DFT results

Crystal & Symmetry & Theory & Result \\
\hline
InTi & P4/mmm, tetragonal & r2SCAN meta-GGA & unit-cell volume (Z = 1) 38.70 Å³ \\
GaCrB$_2$O$_6$ & R-3, rhombohedral & HSE06 hybrid DFT & unit cell volume (hexagonal axes, 30 atoms) 258.0 Å³ \\
ordered RbCuS$_{0.5}$Se$_{0.5}$ & Amm2, orthorhombic & r2SCAN meta-GGA & cell volume 378.1 Å³; number of atoms in the cell 12 \\
hexagonal La$_2$O$_2$S & - & DFT (PBEsol) & cell volume V 95.97 Å³; number of atoms in the cell 5 \\
HfSc$_2$BaO$_6$ & R32, rhombohedral & SevenNet-l3i5 (machine-learned potential) & conventional cell volume (hexagonal axes) 405.7 Å³; number of formula units Z 3 \\
ordered In$_{0.25}$Al$_{0.75}$P & I4/mmm, tetragonal & r²SCAN-L & volume of the conventional unit cell (16 atoms) 277.4 Å³ \\
AgLiCl$_2$ & R-3m, rhombohedral & DFT-LDA & volume of the conventional unit cell (hexagonal axes, Z = 3) 212.7 Å³; volume per atom 17.73 Å³ \\
In$_4$CoPd & P4/mmm, tetragonal & r²SCAN+rVV10 & unit cell volume 121.5 Å³; number of atoms in the cell 6 \\
Mg$_2$SrP$_2$ & I4/mmm, tetragonal & PET-OMat-S (machine-learned potential) & cell volume (10 atoms) 228.1 Å³ \\
ZnIn2S4 & P21 & r²SCAN+rVV10 & unit cell volume 343.1 Å³; number of formula units Z 2 \\
Ca5V3O13 & P-1 & r²SCAN+U & unit cell volume (Z = 2) 560.7 Å³; volume per atom 13.35 Å³ \\
Ti$_5$Li$_2$N$_7$ & C2/m, monoclinic & r2SCAN meta-GGA & conventional cell volume 259.6 Å³; number of formula units Z 2; volume per atom 9.270 Å³ \\
Cd & Fm-3m & DFT (PBEsol) & unit-cell volume (4 atoms) 82.93 Å³ \\
MgBeO$_2$ & I-42d, tetragonal & DFT (PBEsol) & cell volume 145.1 Å³; number of formula units Z 4 \\
GaFeRu$_2$ & Fm-3m, cubic & r2SCAN meta-GGA & conventional cell volume 210.9 Å³; number of atoms in the cell 16 \\
LaSCl & Pnma, orthorhombic & r2SCAN meta-GGA & unit cell volume (Z = 4) 288.8 Å³; volume per atom 24.07 Å³ \\
BiBaK & F-43m, cubic & DFT (PBE) & volume of the conventional unit cell 595.1 Å³; number of formula units Z 4 \\
KCu$_3$Ni$_3$InP$_8$O$_{28}$ & P2, monoclinic & r²SCAN+U & volume of the conventional unit cell 486.2 Å³; number of atoms in the cell 44 \\
Sn$_2$Ag & R-3m, rhombohedral & DFT (PBEsol) & cell volume V (hexagonal axes, Z = 3) 223.2 Å³ \\
MnFeO$_3$ & R-3, rhombohedral & PET-OMat-S (machine-learned potential) & unit cell volume (hexagonal axes) 319.9 Å³; number of formula units Z 6 \\
ZnAg$_3$F$_6$ & P2$_1$/c, monoclinic & r2SCAN meta-GGA & unit cell volume (20 atoms) 271.4 Å³ \\
SnPbSSe & R3m, rhombohedral & PET-OMAD-S (machine-learned potential) & conventional cell volume (hexagonal axes, 24 atoms) 624.5 Å³ \\
CdZnS2 & P3m1 & CHGNet 0.3.0+D3(BJ) (machine-learned potential) & unit cell volume 88.59 Å³; number of formula units Z 1 \\
Ga$_2$CuLiTe$_4$ & I-4, tetragonal & HSE06 hybrid DFT & conventional cell volume 457.9 Å³; number of atoms in the cell 16 \\
Mg6TiO8 & Fm-3m & r2SCAN meta-GGA & unit cell volume 598.2 Å³; number of formula units Z 4; volume per atom 9.970 Å³ \\
Mg$_2$SiO$_4$ & Pbam, orthorhombic & PBE+D3 & volume of the unit cell (14 atoms) 126.4 Å³; volume per atom 9.026 Å³ \\
Zn$_2$CdMg$_2$Te$_5$ & Imm2, orthorhombic & r²SCAN+D3(BJ)-ATM & volume of the conventional unit cell 629.0 Å³; number of formula units Z 2 \\
C$_8$H$_6$N$_2$O$_2$S$_4$ & P-1, triclinic & SevenNet-l3i5+D3(BJ) (machine-learned potential) & unit-cell volume (22 atoms) 273.4 Å³ \\
ordered YAl$_{0.5}$Ga$_{0.5}$O$_3$ & R3, rhombohedral & DFT (PBEsol) & conventional cell volume (hexagonal axes, 30 atoms) 317.9 Å³ \\
TiYSbO$_6$ & P312, trigonal & r2SCAN meta-GGA & unit cell volume 112.5 Å³; number of formula units Z 1 \\
BaGeF$_4$ & Amm2, orthorhombic & r2SCAN meta-GGA & cell volume (12 atoms) 217.1 Å³ \\
SnHPO$_3$ & Cc, monoclinic & r2SCAN meta-GGA & volume of the unit cell (24 atoms) 360.2 Å³ \\